Computed values

Within RPBE, iron(III) selenite [P6₃/m] is found to have an E_f of -0.80 eV atom⁻¹. When Fe2(SeO3)3 (phase not stated) is measured, the formation enthalpy is -1706.2 kJ/mol (298 K).

Within r²SCAN, pyrochlore-type scandium pyrosilicate is found to have an E_f of -3.37 eV atom⁻¹.

AlGa₃In₂Sb₆ [P3m1] was studied in PBEsol, where its E_f equals -0.07 eV atom⁻¹.

Within r²SCAN, VTa₈Ti [R3̄m] is found to have an E_f of 0.04 eV atom⁻¹.

Within r²SCAN+U, GaNi₃Bi₇SiO₂₄ [P2/c] is found to have an E_f of -1.25 eV atom⁻¹.

thiospinel Rh₂CoS₄ [Fd3̄m] was studied in r²SCAN, where its E_f equals -0.61 eV atom⁻¹.

Within r²SCAN, PdHf₂ [I4/mmm] is found to have an E_f of -0.52 eV atom⁻¹.

Within OFR2, TiSiC₂ [R3m] (remark: doubtful: it includes the strain energy of another functional's geometry) is found to have an E_f of 0.35 eV atom⁻¹.

Within HSEsol, ZnCrSe2 [P-4m2] is found to have an E_f of -0.66 eV atom⁻¹.

Within r²SCAN, Na3SeF [Pm-3m] is found to have an E_f of -1.92 eV atom⁻¹.

Within r²SCAN, tristrontium diphosphide [Pnma] is found to have an E_f of -1.27 eV atom⁻¹. Measurements on Sr3P2 (phase not stated) find a formation enthalpy of -152 kcal/mol (298 K).

Ba3Nb2O7 [I4/mmm] was studied in r²SCAN, where its E_f equals -3.07 eV atom⁻¹.

Within PBEsol, InSn2 [Fmmm] is found to have an E_f of 0.00 eV atom⁻¹.

Within r²SCAN+rVV10, YbCs₂Br₄ [I4/mmm] is found to have an E_f of -2.14 eV atom⁻¹.

Within SG4, NbSe₂Cl₂ [C2/m] (remark: doubtful: it includes the strain energy of another functional's geometry) is found to have an E_f of -0.94 eV atom⁻¹.

C₁₄H₂₄Ag₂F₄O₄S₄ [P1̄] was studied in r²SCAN+rVV10, where its E_f equals -0.43 eV atom⁻¹.